A 2D slab of GeSb2Se2Te2 (space group R3m, #160) (1L) was studied in rev-vdW-DF2 (remark: doubtful), where its cleavage energy E_cl equals 0.38 J/m2.

Within DFT (r2SCAN), gallium phosphate (space group C222_1, #20) is found to have a magnetic moment of 0.00 μB per atom.

SiGe (space group P-6m2, #187) (-3.6% equibiaxial strain in (10-10)) was studied in rSCAN, where its strain energy equals 38.09 meV atom⁻¹ and its mean in-plane stress σ_∥ (positive = tensile) equals -8.148 GPa.

Within DFT-PBEsol, ScAgSe2 (space group P-3m1, #164) (+1.5% equibiaxial strain in (0001)) is found to have an average electron effective mass of 0.49 m₀.